compound; symmetry; theory; result
Ag3Zn2F7; I4/mmm; r2SCAN; "cell volume V 317.3 Å³; number of atoms in the cell 24; volume per atom 13.22 Å³"
Zr5Cr; Cmmm; HSE06; "unit cell volume (Z = 2) 266.6 Å³; volume per atom 22.21 Å³"
Au4In2Sn3BiSb2; I-42m; r²SCAN+SOC; "unit-cell volume 615.8 Å³; number of atoms in the cell 24"
Rb2K3NpS6; C2/m; r²SCAN+rVV10; "conventional cell volume 718.8 Å³; number of atoms in the cell 24"